formula; symmetry; theory; E_above_hull [meV atom⁻¹]; energy of cohesion [eV/atom]; total density of states (TDOS) at EF [per eV per atom]; bare linear specific-heat coefficient γb [mJ/(mol K²)]; ρ [g/cm3]; formation energy with SOC [eV/atom]
RhCuAuIn; #47; r²SCAN; 43; 4.03; 0.21; 2.04; 12.72; -0.252